Computed values

Crystal  Symmetry  Theory  Result
Hf2Si3C5  R3m  rev-vdW-DF2  unit cell volume (hexagonal axes) 375.8 Å³; number of atoms in the cell 30
Mn10Ge3Si3  P-62m  r2SCAN  unit cell volume 212.5 Å³; number of formula units Z 1
ZrTi2O5  Cmcm  r²SCAN+U  unit cell volume 411.2 Å³; number of formula units Z 4
BaSrCaPbSe4  P2/m  r2SCAN  unit cell volume (8 atoms) 247.7 Å³; volume per atom 30.97 Å³